Simulation summary

Hg2SeTe (space group P3m1) | Stillinger-Weber (force field) | unit-cell volume 123.4 Å³ | number of formula units Z 1
Cs₂HgI₂Br₂ (space group P2₁/m, #11) | r2SCAN+rVV10 | unit-cell volume 597.2 Å³ | number of formula units Z 2 | volume per atom 42.66 Å³
ScGa4AlN6 (space group P3m1) | DFT (PBEsol) | unit-cell volume 140.2 Å³ | number of atoms in the cell 12
B₂PAs (space group I4̄2d, #122) | PET-MAD-S 1.6 (machine-learned potential) | unit-cell volume 201.9 Å³ | number of formula units Z 4
FrAtBr (space group I4/mmm, #139) | DFT (r2SCAN) | unit-cell volume 651.6 Å³ | number of formula units Z 4
Mg₈Sn₇BAs₁₆ (space group I4̄, #82) | HSEsol | unit-cell volume 1653 Å³ | number of atoms in the cell 64
calcium rhodium silicide (Ca₃Rh₂Si₂) (space group Pbcm, #57) | DFT (r2SCAN) | unit-cell volume (Z = 4) 586.0 Å³
2H-SnS₂ | PBE+D3(BJ) | unit-cell volume (3 atoms) 67.34 Å³